Calculated properties

DFT-r2SCAN gives Ca4F2O3 (C2/m) an elastic constant (C44) of 35.0 GPa, an elastic constant (C55) of 32.4 GPa, an elastic constant (C66) of 55.6 GPa, an elastic constant (C15) of -8.8 GPa, an elastic constant (C25) of -4.9 GPa and an elastic constant (C35) of -3.7 GPa.
DFT (LDA) predicts that A15 IrMo3 has a density of states within about 0.4 eV of the Fermi level of 1.070 states/eV per atom.
dielectric-dependent PBE0 predicts that the amorphous Hf0.6Ba0.4O1.6/4H-SiC interface (remark: a learned potential made the glass) has a calculated insulator gap of 5.58 eV.
r2SCAN+rVV10 with HSE06 band edges predicts that substitutional tellurium on the iodine site (Te_I) in I3Re (P21/m) (Wyck. 4f, x/a = 0.15, y/b = 0.59, z/c = 0.98) has a unpaired electrons (charge +1) of 0.00, a unpaired electrons (charge 0) of 1 and a unpaired electrons (charge -1) of 0.00.
DFT-r2SCAN predicts that Cu2HfPd6 (C2/m) has a permittivity at 633 nm (ε1) of -6.1 and a permittivity at 633 nm (ε2) of 24.
DFT-r2SCAN predicts that Ca4N4Si (P21/c) (T = 600 K) has a lattice thermal conductivity (a) of 2.4 W/(m K), a lattice thermal conductivity (b) of 1.9 W/(m K) and a lattice thermal conductivity (c) of 1.8 W/(m K).
HSE06+D3(BJ) predicts that TaVCSe2 (P3m1) (on the lattice of TaNbCSe2) has a lowest optical phonon at the zone centre (negative if imaginary) of 108.0 cm⁻¹.
r2SCAN + spin-orbit coupling predicts that electrons in O6PbV2 (C2/m) (remark: The electrons are so heavy that they may hop rather than move in bands, which the calculation assumes) has a Seebeck coefficient at 300 K (doping 1e+18 per cm³) of -807 μV/K, a Seebeck coefficient at 300 K (doping 1e+19 per cm³) of -608 μV/K, a Seebeck coefficient at 300 K (doping 1e+20 per cm³) of -410 μV/K and a Seebeck coefficient at 300 K (doping 1e+21 per cm³) of -211 μV/K.
DFT-r2SCAN predicts that Rh2SnY (P63/mmc) has a reflectance (450 nm) of 52 %, a reflectance (550 nm) of 57 %, a reflectance (633 nm) of 59 % and a reflectance (650 nm) of 60 %.
DFT-r2SCAN gives Ca2Ni2Zn (Immm) a width of hyperbolic range of 0.00 eV and a mean interband ε2 from 800 to 2500 nm of 26.
DFT-r2SCAN gives Fe60Co28Zr6B6 glass (remark: a learned potential made the glass) a harmonic heat capacity (500 K) of 0.428 J/(g K) and a harmonic heat capacity (600 K) of 0.433 J/(g K).
r2SCAN+rVV10 gives H2O6Se2Sr (P-1) a field gradient Vzz (Sr) of -5.39 ×10²¹ V/m², a field gradient's asymmetry (Sr) of 0.57, a quadrupole coupling size (Sr) of 39.7 MHz and a highest NQR line (Sr) of 6.44 MHz.